DFT results

Within r2SCAN, Zr5MoZn4 [P4/mmm, No. 123] is found to have a cell volume (Z = 1) of 185.2 Å³. Within r2SCAN, LuZnGa [P63mc, No. 186] is found to have a conventional cell volume (6 atoms) of 112.3 Å³ and a volume per atom of 18.71 Å³. titanium(III) phosphide (TiP) [R3m, No. 160] was studied in HSE06, where its cell volume V (hexagonal axes, 12 atoms) equals 182.1 Å³ and its volume per atom equals 15.17 Å³. Cs2LiTlCl6 [Fm-3m, No. 225] was studied in PBEsol, where its volume of the conventional unit cell (Z = 4) equals 1101 Å³. Within HSE06, ScCrV3MoO9 [P-3, No. 147] is found to have a cell volume of 314.1 Å³, a number of formula units Z of 2 and a volume per atom of 10.47 Å³. LaCu2ZnAl [I-4m2, No. 119] was studied in r2SCAN, where its unit cell volume equals 184.0 Å³ and its number of atoms in the cell equals 10. Within r2SCAN, Ca2TiO4 [Pbca, No. 61] is found to have a volume of the unit cell of 346.9 Å³, a number of atoms in the cell of 28 and a volume per atom of 12.39 Å³. Within PET-OMAD-S+D3(BJ) (machine-learned potential), Pb2HfTiO6 [I4mm, No. 107] is found to have a cell volume (20 atoms) of 256.5 Å³. InSb2S3 [P-3m1] was studied in r²SCAN+rVV10, where its conventional cell volume equals 304.1 Å³ and its number of formula units Z equals 2. trinickel phosphide (Ni3P) [I-4, No. 82] was studied in r2SCAN, where its unit cell volume (Z = 8) equals 340.2 Å³. Ni5Al3 [Cmmm] was studied in SevenNet-0 (machine-learned potential), where its unit cell volume equals 186.4 Å³ and its number of atoms in the cell equals 16. LuVSe4 [I41/a, No. 88] was studied in r2SCAN, where its volume of the conventional unit cell equals 584.4 Å³ and its number of atoms in the cell equals 24. UCo2In [Fm-3m, No. 225] was studied in LDA, where its unit cell volume equals 245.9 Å³ and its number of formula units Z equals 4. Within PBE, diarsenic trioxide (As2O3) [P21/c, No. 14] is found to have a volume of the unit cell of 379.2 Å³, a number of atoms in the cell of 20 and a volume per atom of 18.96 Å³. Na2TaNbO6 [R3, No. 146] was studied in PBE, where its cell volume V (hexagonal axes, 30 atoms) equals 399.3 Å³ and its volume per atom equals 13.31 Å³. Hf2BrCl [R3m] was studied in PBE, where its unit cell volume (hexagonal axes) equals 315.5 Å³, its number of formula units Z equals 3 and its volume per atom equals 26.29 Å³.